* C4H10Cu2I2N2 [C2/c]: r2SCAN+rVV10 nitrogen electric field gradient (V_zz) -7.68 ×10²¹ V/m², N quadrupolar asymmetry parameter η_Q 0.14, unsigned quadrupole coupling constant (QCC) of N 3.80 MHz, highest-frequency N NQR line 2.98 MHz, copper electric field gradient (V_zz) -5.12 ×10²¹ V/m², Cu quadrupolar asymmetry parameter η_Q 0.20
* Mg2RhIrO8 [Cmmm]: r2SCAN magnesium electric field gradient (V_zz) -0.26 ×10²¹ V/m², Mg quadrupolar asymmetry parameter η_Q 0.78, unsigned quadrupole coupling constant (QCC) of Mg 1.25 MHz, highest-frequency Mg NQR line 0.342 MHz, rhodium electric field gradient (V_zz) -3.78 ×10²¹ V/m²
* Sr3RuO6 [R-3]: r2SCAN strontium electric field gradient (V_zz) -3.18 ×10²¹ V/m², Sr quadrupolar asymmetry parameter η_Q 0.86, unsigned quadrupole coupling constant (QCC) of Sr 23.5 MHz, highest-frequency Sr NQR line 3.67 MHz
* Ca3CdON2 [P4/mmm]: r2SCAN cadmium electric field gradient (V_zz) -38.1 ×10²¹ V/m², Cd quadrupolar asymmetry parameter η_Q 0.00, oxygen electric field gradient (V_zz) -2.21 ×10²¹ V/m², O quadrupolar asymmetry parameter η_Q 0.00, unsigned quadrupole coupling constant (QCC) of O 1.37 MHz, highest-frequency O NQR line 0.411 MHz